compound & symmetry & case & theory & result \\
\hline
Mg2BeHgZn2TeS5 & No. 1 & - & r2SCAN meta-GGA & highest zone-center phonon frequency of the computed cell 494.8 cm-1; energy relative to the composition-weighted average of Mg2BeHgZn2Te6 and Mg2BeHgZn2S6 in their C2 forms 11.97 meV atom⁻¹ \\
FeAs2O & No. 26 & -1.2% [100] uniaxial strain & r2SCAN+D3(BJ) & highest zone-center phonon frequency of the computed cell 566.0 cm-1; maximum local spin moment 3.172 μ_B; strain-induced change in total energy 1.057 meV atom⁻¹; uniaxial normal stress (compression negative) -1.489 GPa \\
Te5Se3O16 & No. 6 & - & rVV10 & highest zone-center phonon frequency of the computed cell 819.3 cm-1 \\
Cu2CoCrO4 & No. 12 & under biaxial strain of +2.4% in the (001) plane & PET-OMat-S (machine-learned potential) & highest zone-center phonon frequency of the computed cell 701.8 cm-1; strain-induced change in total energy 8.557 meV atom⁻¹; half-trace of the in-plane stress tensor (compression negative) 4.951 GPa \\